First-principles data

r²SCAN+rVV10 run on Au3HfTe4 in P-43m finished: total magnetic moment = 0.00 μB per formula unit
DFT (PBEsol) run on Co5WSi4 in P4/mmm (remark: another spin order may be lower) finished: total magnetic moment = 2.54 μB per formula unit
r2SCAN meta-GGA run on CsK2Ni2O4 in Cmcm (remark: another spin order may be lower) finished: total magnetic moment = 1.01 μB per formula unit
HSEsol run on Zn2TeS in Cm finished: total magnetic moment = 0.00 μB per formula unit
r2SCAN meta-GGA run on MgIr2Ga in Fm-3m finished: total magnetic moment = 0.00 μB per formula unit
PBE+U run on Ba5Mn2SbO10 in I4/mmm (remark: another spin order may be lower) finished: total magnetic moment = 7.2 μB per formula unit
r2SCAN meta-GGA run on LaZnPO in P4/nmm finished: total magnetic moment = 0.00 μB per formula unit
HSEsol run on Mn6Ga2Al in C2/m (remark: another spin order may be lower) finished: total magnetic moment = 22.67 μB per formula unit
r²SCAN+D4 run on arsenic(III) oxide in P4_12_12 finished: total magnetic moment = 0.00 μB per formula unit
PBE+D3 run on C14 TiCr2 in P6_3/mmc finished: total magnetic moment = 0.00 μB per formula unit
HSE06 hybrid DFT run on LaTa3O9 in Pnma finished: total magnetic moment = 0.00 μB per formula unit
r2SCAN meta-GGA run on Co3CuAl4 in P4/mmm finished: total magnetic moment = 0.00 μB per formula unit
HSEsol run on KNaS in P-43m finished: total magnetic moment = 0.00 μB per formula unit
r2SCAN meta-GGA run on Ni3Cu2Zn2 in C2/m finished: total magnetic moment = 0.78 μB per formula unit
r2SCAN meta-GGA run on YCoSn2 in P-1 finished: total magnetic moment = 0.00 μB per formula unit
r²SCAN+rVV10 run on Rb2ZrS3 in Cmcm finished: total magnetic moment = 0.00 μB per formula unit
r²SCAN+rVV10 run on MoAu3P2 in Pm finished: total magnetic moment = 0.00 μB per formula unit
r2SCAN meta-GGA run on TaPdGa in F-43m finished: total magnetic moment = 0.00 μB per formula unit
PBE+U run on Pb2MnSn2O8 in P21/m finished: total magnetic moment = 0.00 μB per formula unit
r²SCAN+D4 run on LaAg(IO3)4 in Cc finished: total magnetic moment = 0.00 μB per formula unit
r²SCAN+U run on La2MgO4 in I4/m finished: total magnetic moment = 0.00 μB per formula unit
r2SCAN meta-GGA run on LaPd5Cu2 in I4/mmm finished: total magnetic moment = 0.00 μB per formula unit
r2SCAN meta-GGA run on Ta2O2N in P-6m2 (remark: the magnetic order is undecided) finished: total magnetic moment = 0.77 μB per formula unit
r²SCAN+U run on Li2BiFe3O8 in P4_332 finished: total magnetic moment = 0.00 μB per formula unit